DFT results

hexagonal La2O3 (P-3m1), native oxygen interstitial
functional: r2SCAN meta-GGA
remark: the host may rearrange around O_i(+2)
E(+2/0) - E_VBM: 0.03 eV